Computed values

## Fr2(OH)Cl (space group P2_1/m)
r2SCAN+rVV10 results
conventional cell volume (10 atoms): 290.2 Å³

## ordered Si0.5Ge0.5 (space group P6_3/mmc)
DFT (PBEsol) results
conventional cell volume: 71.22 Å³
number of atoms in the cell: 4

## Fe3Ir4Si (space group P-3m1)
DFT (r2SCAN) results
conventional cell volume: 319.9 Å³
number of formula units Z: 3

## B2 AuZn
DFT (PBEsol) results
conventional cell volume: 30.61 Å³
number of atoms in the cell: 2
volume per atom: 15.31 Å³

## TiRu4Ge3 (space group I4/mmm)
DFT (PBEsol) results
conventional cell volume: 216.8 Å³
number of formula units Z: 2

## Zr2Co (space group I4/mcm)
DFT (r2SCAN) results
conventional cell volume (12 atoms): 220.6 Å³
volume per atom: 18.39 Å³

## CsCl-type TlBr (space group Pm-3m)
vdW-DF-cx results
conventional cell volume (2 atoms): 60.72 Å³

## Hf5Te (space group C2/m)
DFT (r2SCAN) results
conventional cell volume (Z = 2): 265.0 Å³
volume per atom: 22.08 Å³

## InSb3Se6 (space group R3m)
PBE+D3(BJ) results
conventional cell volume (hexagonal axes, Z = 3): 778.6 Å³

## LaMg10Zn2 (space group Fmmm)
DFT (r2SCAN) results
conventional cell volume: 1156 Å³
number of atoms in the cell: 52

## C6H14Bi2I8N2O4S2 (space group P21)
r2SCAN+rVV10 results
conventional cell volume (Z = 2): 1431 Å³

## InGaSb2 (space group P3m1)
DFT (PBEsol) results
conventional cell volume: 126.3 Å³
number of formula units Z: 1
volume per atom: 31.58 Å³

## C14H16Cl2N2O6 (space group P-1)
r2SCAN+D3(BJ) results
conventional cell volume: 376.4 Å³
number of atoms in the cell: 40

## Hf5AgSn3 (space group P6_3/mcm)
DFT (PBEsol) results
conventional cell volume: 369.5 Å³
number of formula units Z: 2

## ordered Ti0.2Zr0.8 (space group I4/m)
DFT (PBEsol) results
conventional cell volume (10 atoms): 211.2 Å³

## NbNiAs (space group Pnma)
DFT (r2SCAN) results
conventional cell volume (Z = 4): 169.6 Å³
volume per atom: 14.13 Å³

## Co6ZnGa (space group Fm-3m)
DFT (r2SCAN) results
conventional cell volume (32 atoms): 368.3 Å³
volume per atom: 11.51 Å³

## TlAuCl4 (space group C2/m)
r2SCAN+rVV10 results
conventional cell volume: 330.6 Å³
number of formula units Z: 2

## Cd2HgTe3 (space group Cmc2_1)
Stillinger-Weber (force field) results
conventional cell volume (Z = 4): 813.3 Å³
volume per atom: 33.89 Å³

## CoBr3 (space group C2/m)
r2SCAN+U+rVV10 results
conventional cell volume (Z = 4): 408.2 Å³

## Mg5AgGa2 (space group Pbam)
DFT (r2SCAN) results
conventional cell volume: 309.0 Å³
number of atoms in the cell: 16

## C10H14O4Pt (space group P-1)
rVV10 results
conventional cell volume: 265.6 Å³
number of formula units Z: 1

## Co5Ag3 (space group Pmm2)
DFT (r2SCAN) results
conventional cell volume: 108.6 Å³
number of atoms in the cell: 8
volume per atom: 13.57 Å³

## CsBaNpO4 (space group I4mm)
r2SCAN+U results
conventional cell volume: 275.4 Å³
number of formula units Z: 2